Computed values

Ba4ZnIr2O10 [Cmc21] / DFT-r2SCAN / volumetric mass density: 7.47 g/cm³